Calculated properties

Al2Cr3O12 in Pbcn; hybrid DFT (HSE06); calculated direct band gap 3.78 eV
NiTeI2 in P21/m; hybrid DFT (HSE06); calculated direct band gap 0.84 eV; calculated band gap in the presence of spin-orbit coupling 0.72 eV